Computed values

Crystal  Symmetry  Method  Result
Hg2O6SbSc  Fm-3m  GGA-PBEsol  cell volume V 509.4 Å³; number of formula units Z 4; volume per atom 12.74 Å³
cubic AsGa  -  r²SCAN  conventional cell volume 183.2 Å³; number of atoms in the cell 8
Br2CaH4O2  C2/m  GGA-PBEsol  cell volume V (18 atoms) 334.3 Å³; volume per atom 18.57 Å³
CsF6GaMn  Imma  r2SCAN+U  unit cell volume 578.9 Å³; number of atoms in the cell 36
CoGeV  F-43m  SevenNet-l3i5 (machine-learned potential)  unit cell volume 170.2 Å³; number of formula units Z 4
herzenbergite (SSn)  -  r²SCAN  volume of the conventional unit cell (Z = 4) 204.2 Å³; volume per atom 25.52 Å³
Be4N4Zr  Cmcm  r²SCAN  unit cell volume 297.7 Å³; number of formula units Z 4
In2C  Pma2  r²SCAN  unit-cell volume 1508 Å³; number of formula units Z 24
Fr2Ag3Cl5  C2/m  r²SCAN  cell volume V (20 atoms) 603.7 Å³
RuPdAs6  C2/m  r²SCAN  unit cell volume 625.6 Å³; number of formula units Z 4; volume per atom 19.55 Å³
CuAu-ordered GaInSb2  P-4m2  GGA-PBE  unit cell volume (4 atoms) 132.8 Å³
TiNbMo2N4  P-6m2  r2SCAN+SOC  cell volume (8 atoms) 80.98 Å³
Cl6GaK3  Fm-3m  WC  unit cell volume (Z = 4) 1145 Å³
Co2Pt2GeSi3  Pm  GGA-PBE  unit cell volume 111.5 Å³; number of formula units Z 1; volume per atom 13.93 Å³
AuKTl2  P63/mmc  r²SCAN  volume of the unit cell 240.6 Å³; number of formula units Z 2
hexagonal B2Nb  -  rev-vdW-DF2  unit cell volume (Z = 1) 27.91 Å³
O4RuW  Cmmm  GGA-PBEsol  volume of the conventional unit cell (12 atoms) 128.9 Å³; volume per atom 10.74 Å³
AlGa3P2Sb2  C2  HSE  unit cell volume 389.0 Å³; number of atoms in the cell 16
Mn6O16Zn3  P21  r2SCAN+U  unit cell volume (Z = 2) 543.5 Å³
InLi6Sr  R-3m  r²SCAN  volume of the conventional unit cell (hexagonal axes, Z = 3) 592.1 Å³
Mo2Co  I4/mcm  GGA-PBEsol  volume of the unit cell (Z = 4) 163.3 Å³; volume per atom 13.61 Å³
Bi3Se6Y  R-3  r2SCAN+rVV10  volume of the unit cell (hexagonal axes) 1864 Å³; number of atoms in the cell 60
NbOTe  Pmn21  GGA-PBEsol  cell volume 105.8 Å³; number of atoms in the cell 6
Hf2CuGa  Fm-3m  LDA  conventional cell volume (16 atoms) 264.6 Å³